| compound | space group | theory | result |
|---|---|---|---|
| Y5NiBi2 | Pnma | r²SCAN+rVV10 | magnitude of CQ(Bi) 143 MHz; maximum bismuth nuclear quadrupole resonance (NQR) frequency 22.7 MHz |
| Ca5LaIn3 | P63/mcm | r2SCAN meta-GGA | magnitude of CQ(In) 104 MHz; maximum indium nuclear quadrupole resonance (NQR) frequency 16.2 MHz |
| RbYVCl6 | P-31c | r²SCAN+U+rVV10 | magnitude of CQ(Cl) 10.1 MHz; maximum chlorine nuclear quadrupole resonance (NQR) frequency 5.40 MHz |
| CaLaNiZn | Amm2 | r2SCAN meta-GGA | magnitude of CQ(La) 20.0 MHz; maximum lanthanum nuclear quadrupole resonance (NQR) frequency 4.18 MHz; principal EFG component Vzz at the Ni site -5.83 ×10²¹ V/m²; (Vxx − Vyy)/Vzz at the Ni site 0.62; magnitude of CQ(Ni) 22.8 MHz; maximum nickel nuclear quadrupole resonance (NQR) frequency 12.1 MHz |
| C12H14I2N2 | P21/c | r²SCAN+rVV10 | magnitude of CQ(I) 49.7 MHz; maximum iodine nuclear quadrupole resonance (NQR) frequency 14.4 MHz |
| GaNbVO6 | P42nm | r²SCAN+U | magnitude of CQ(Nb) 49.0 MHz; maximum niobium nuclear quadrupole resonance (NQR) frequency 8.10 MHz; principal EFG component Vzz at the V site 6.87 ×10²¹ V/m²; (Vxx − Vyy)/Vzz at the V site 0.00; magnitude of CQ(V) 8.64 MHz; maximum vanadium nuclear quadrupole resonance (NQR) frequency 1.85 MHz |
| MoOSeCl7 | P-1 | r²SCAN+U+rVV10 | magnitude of CQ(O) 1.42 MHz; maximum oxygen nuclear quadrupole resonance (NQR) frequency 0.415 MHz; principal EFG component Vzz at the Se site -16.3 ×10²¹ V/m²; (Vxx − Vyy)/Vzz at the Se site 0.06 |
| Tl3ScSb2Se6 | C2/m | r²SCAN+rVV10 | magnitude of CQ(Sb) 17.8 MHz; maximum antimony nuclear quadrupole resonance (NQR) frequency 5.33 MHz |
| RbCo2RhCl8 | R-3 | r²SCAN+U+rVV10 | magnitude of CQ(Co) 12.4 MHz; maximum cobalt nuclear quadrupole resonance (NQR) frequency 2.67 MHz; principal EFG component Vzz at the Rh site -0.76 ×10²¹ V/m²; (Vxx − Vyy)/Vzz at the Rh site 0.00 |
| K2Na2CeO4 | C2/m | r2SCAN meta-GGA | magnitude of CQ(Na) 4.18 MHz; maximum sodium nuclear quadrupole resonance (NQR) frequency 2.39 MHz; principal EFG component Vzz at the Ce site 20.4 ×10²¹ V/m²; (Vxx − Vyy)/Vzz at the Ce site 0.03 |
| ordered NbCuGe0.5Si0.5 | P4mm | r2SCAN meta-GGA | magnitude of CQ(Ge) 7.45 MHz; maximum germanium nuclear quadrupole resonance (NQR) frequency 1.24 MHz; principal EFG component Vzz at the Si site 0.08 ×10²¹ V/m²; (Vxx − Vyy)/Vzz at the Si site 0.00 |
| KSrPtO3 | C2/m | r2SCAN meta-GGA | magnitude of CQ(Sr) 21.5 MHz; maximum strontium nuclear quadrupole resonance (NQR) frequency 3.30 MHz |
| Sr2Au3Sn4Bi | P-4m2 | r2SCAN meta-GGA | magnitude of CQ(Bi) 380 MHz; maximum bismuth nuclear quadrupole resonance (NQR) frequency 63.3 MHz |
| EuGe3 | P63/mmc | r2SCAN meta-GGA | magnitude of CQ(Ge) 31.1 MHz; maximum germanium nuclear quadrupole resonance (NQR) frequency 5.17 MHz |
| SiSeS | Cmmm | r²SCAN+rVV10 | magnitude of CQ(S) 23.0 MHz; maximum sulfur nuclear quadrupole resonance (NQR) frequency 12.2 MHz |
| C13H17NO | P21 | r²SCAN+rVV10 | magnitude of CQ(N) 3.50 MHz; maximum nitrogen nuclear quadrupole resonance (NQR) frequency 2.82 MHz |
| SrIrGe2Si | I4mm | r2SCAN meta-GGA | magnitude of CQ(Ge) 74.6 MHz; maximum germanium nuclear quadrupole resonance (NQR) frequency 12.4 MHz; principal EFG component Vzz at the Si site -4.29 ×10²¹ V/m²; (Vxx − Vyy)/Vzz at the Si site 0.00 |
| Ta2NbW | P4/mmm | r2SCAN meta-GGA | magnitude of CQ(Nb) 3.49 MHz; maximum niobium nuclear quadrupole resonance (NQR) frequency 0.581 MHz; principal EFG component Vzz at the W site -2.60 ×10²¹ V/m²; (Vxx − Vyy)/Vzz at the W site 0.00 |
| Ni2CoSbO6 | P1 | r²SCAN+U | magnitude of CQ(Sb) 77.6 MHz; maximum antimony nuclear quadrupole resonance (NQR) frequency 23.0 MHz |
| K2Li2ThS4 | C2/m | r2SCAN meta-GGA | magnitude of CQ(Li) 0.039 MHz; maximum lithium nuclear quadrupole resonance (NQR) frequency 0.022 MHz; principal EFG component Vzz at the Th site 18.6 ×10²¹ V/m²; (Vxx − Vyy)/Vzz at the Th site 0.01; magnitude of CQ(Th) 1399 MHz; maximum thorium nuclear quadrupole resonance (NQR) frequency 420 MHz |
| Ba2InMoO6 | I4/mmm | r²SCAN+U | magnitude of CQ(In) 88.0 MHz; maximum indium nuclear quadrupole resonance (NQR) frequency 14.7 MHz; principal EFG component Vzz at the Mo site 5.76 ×10²¹ V/m²; (Vxx − Vyy)/Vzz at the Mo site 0.00; magnitude of CQ(Mo) 3.06 MHz; maximum molybdenum nuclear quadrupole resonance (NQR) frequency 0.919 MHz |
| MoZnGa2 | I4/mmm | r2SCAN meta-GGA | magnitude of CQ(Zn) 21.8 MHz; maximum zinc nuclear quadrupole resonance (NQR) frequency 6.53 MHz; principal EFG component Vzz at the Ga site -5.16 ×10²¹ V/m²; (Vxx − Vyy)/Vzz at the Ga site 0.00; magnitude of CQ(Ga) 21.3 MHz; maximum gallium nuclear quadrupole resonance (NQR) frequency 10.7 MHz |
| Rb2VI5Br | Fmm2 | r²SCAN+U+rVV10 | magnitude of CQ(V) 8.31 MHz; maximum vanadium nuclear quadrupole resonance (NQR) frequency 1.76 MHz; principal EFG component Vzz at the Br site 17.1 ×10²¹ V/m²; (Vxx − Vyy)/Vzz at the Br site 0.27; magnitude of CQ(Br) 128 MHz; maximum bromine nuclear quadrupole resonance (NQR) frequency 64.8 MHz |
| SrPtAsO6 | P312 | r2SCAN meta-GGA | magnitude of CQ(As) 21.2 MHz; maximum arsenic nuclear quadrupole resonance (NQR) frequency 10.6 MHz; principal EFG component Vzz at the O site -10.4 ×10²¹ V/m²; (Vxx − Vyy)/Vzz at the O site 0.89; magnitude of CQ(O) 6.46 MHz; maximum oxygen nuclear quadrupole resonance (NQR) frequency 1.74 MHz |